DFT results

Calculations on Rb3U2Ge2O11 in P2_1/c, No. 14 with r2SCAN+U shifted to the HSE06 gap yield a refractive index at 589 nm in a direction 7° from the a axis of 1.76, a refractive index along the b axis at 589 nm of 1.76 and a n (λ = 589 nm, E nearly ⊥ ab) of 1.81. With r2SCAN+rVV10 shifted to the HSE06 gap, we obtain for Ba2ZnZrS5 in Cmc2_1, No. 36 a na(589 nm) of 2.74, a refractive index along the b axis at 589 nm of 2.67 and a nc(589 nm) of 2.51.